According to DFT (r2SCAN), hcp Lu has a cell volume V (2 atoms) of 57.95 Å³.
According to DFT (r2SCAN), CuHf2S4 (space group Fd-3m) has a unit cell volume of 1099 Å³ and a number of formula units Z of 8.
According to DFT-PBEsol, Ca2Au3InAl2Ga2 (space group I212121) has a unit-cell volume of 815.7 Å³, a number of formula units Z of 4 and a volume per atom of 20.39 Å³.
According to DFT-PBEsol, CuCdInS3 (space group Cm) has a conventional cell volume (12 atoms) of 264.9 Å³ and a volume per atom of 22.08 Å³.
According to DFT-PBEsol, Au3Sb (gold antimonide) (space group I4/mmm) has a unit cell volume (8 atoms) of 150.6 Å³.
At the PW91 level, the Ag-Sn compound AgSn2 (space group Fm-3m) shows a conventional cell volume (Z = 4) of 315.7 Å³ and a volume per atom of 26.31 Å³.
According to DFT-PBEsol, Nb3Pd (space group Cmmm) has a cell volume (Z = 2) of 133.3 Å³.
According to DFT (r2SCAN), W3Pd (space group Pm-3n) has a unit cell volume (Z = 2) of 124.6 Å³.
At the PBE+D3 level, PbFCl-type BaFI shows a cell volume of 171.1 Å³ and a number of formula units Z of 2.
According to hybrid DFT (HSE06), BeCu2GeS4 (space group Aem2) has a unit-cell volume of 556.3 Å³ and a number of formula units Z of 4.
According to MACE-MPA-0 (machine-learned potential), the Ce-Hg compound CeHg3 (space group P6_3/mmc) has a cell volume V (8 atoms) of 205.6 Å³.
According to DFT (LDA), the Lu-Ru-Sn compound LuRu2Sn (space group Fm-3m) has a unit cell volume (Z = 4) of 262.0 Å³.
According to DFT (r2SCAN), the Pt-Ni-In compound Pt2NiIn4 (space group R-3m) has a unit cell volume (hexagonal axes, Z = 3) of 427.6 Å³ and a volume per atom of 20.36 Å³.
According to DFT (r2SCAN), InSbO4 (space group I-4) (remark: doubtful: it relaxed to a cell whose proportions differ from the given one's by over 8%) has a unit cell volume of 265.9 Å³ and a number of atoms in the cell of 12.
At the DFT-PBEsol level, Cs2Hg3Ti2S8 (space group P-1) shows a unit cell volume (Z = 1) of 410.5 Å³.
According to revPBE+D3, Y3Fe5O12 garnet has a cell volume V of 1891 Å³, a number of atoms in the cell of 160 and a volume per atom of 11.82 Å³.
At the PET-OMAD-S (machine-learned potential) level, Cd2SSe (space group R-3m) shows a unit cell volume (hexagonal axes, 12 atoms) of 252.4 Å³ and a volume per atom of 21.03 Å³.
At the DFT-PBE level, TaMoN (space group P4/nmm) shows a unit cell volume of 75.07 Å³ and a number of formula units Z of 2.
According to DFT-PBEsol, the Ta-Ru-Al compound Ta3Ru2Al (space group P4/mmm) has a volume of the unit cell of 95.93 Å³ and a number of atoms in the cell of 6.
According to PET-OMat-S (machine-learned potential), Sn2Te3 (tin telluride) (space group R-3m) has a cell volume (hexagonal axes, 30 atoms) of 995.2 Å³.
According to MACE-MPA-0 (machine-learned potential), the Mg-Y compound Mg2Y (space group Fd-3m) has a volume of the unit cell (Z = 8) of 632.4 Å³.
At the r2SCAN+SOC level, K3AgBr3I (space group Cm) shows a conventional cell volume (16 atoms) of 577.0 Å³.
According to DFT (r2SCAN), ordered Sn0.75Si0.25O2 (space group P3) has a unit cell volume of 259.0 Å³ and a number of atoms in the cell of 12.
According to hybrid DFT (HSE06), the Fe-Ni-Cu compound FeNiCu2 (space group P4mm) has a volume of the conventional unit cell (4 atoms) of 47.87 Å³ and a volume per atom of 11.97 Å³.